DFT results

crystal; space group; method; remark; total magnetic moment per formula unit [μB]
SnSiO₄; No. 63; hybrid DFT (HSE06); -; 0.00
Ti₄Cd₂O; No. 12; DFT (r2SCAN); -; 0.00
ZnHfN; No. 156; DFT (r2SCAN); -; 0.00
Y₅Pt₇Se₂; No. 139; DFT (r2SCAN); -; 0.00
AgTaS₃; No. 9; DFT (r2SCAN); -; 0.00
Nb2Ni; I4/mcm; DFT (r2SCAN); -; 0.00
BaZnSi2O6; C2/c; DFT (r2SCAN); -; 0.00
Tl₂Ti₂O₇; No. 227; hybrid DFT (HSE06); -; 0.00
FeCoP; No. 129; DFT (r2SCAN); -; 0.00
NbFeAs; P-62m; hybrid DFT (HSE06); not the ground state; 2.63
La₅NiSnAs; No. 69; DFT (r2SCAN); the magnetic order is undecided; 0.00
Sr₂NiSn₂O₇; No. 113; PBE+U; -; 0.00
TiMnAu4; Cmmm; DFT (PBEsol); "doubtful: it relaxed to a cell whose proportions differ from the given one's by over 8%; another spin order may be lower"; 4.45
VCl₂; No. 15; r2SCAN+U; -; 0.00
CrAsO₄; No. 63; DFT (PBE); not the ground state; 3.0
Li2IrAs; F-43m; DFT (r2SCAN); -; 0.00
Ta2VWSe6; P6322; DFT (r2SCAN); the magnetic order is undecided; 0.00
FeO₂; No. 148; r2SCAN+U; -; 0.00
Ba₂NiWO₆; No. 225; PBE+D3; in its own antiferromagnetic order; 0.00
Co₄IrRhSi₂; No. 115; hybrid DFT (HSE06); "doubtful: it relaxed to a cell whose proportions differ from the given one's by over 8%; another spin order may be lower"; 6.28
RbTlTe₂; No. 82; r2SCAN+rVV10; -; 0.00
ZnInGaTe4; I-4; r2SCAN+rVV10; -; 0.00
BaTiF₆; No. 166; DFT (r2SCAN); -; 0.00
KLaMnO₃; No. 12; PBE+U; -; 0.00
Sr₃Ga₃SbSi₂O₁₄; No. 150; DFT (r2SCAN); -; 0.00
Ba₃Ni₆V₂O₈(AsO₄)₄; No. 1; r2SCAN+U+rVV10; -; 0.00
Sc4Si3; P21/c; DFT (r2SCAN); the magnetic order is undecided; 0.88
Ba2CrO3; Immm; r2SCAN+U; -; 0.00
Li₅InSn; No. 160; DFT (r2SCAN); -; 0.00
GaS; No. 165; rev-vdW-DF2; -; 0.00
ZrTaNbMoS₈; No. 25; HSE06+D3(BJ); another spin order may be lower; 0.76
VSeCl; No. 11; rVV10; doubtful: the run may have ended in a false, metastable or unconverged electronic or spin state; 0.34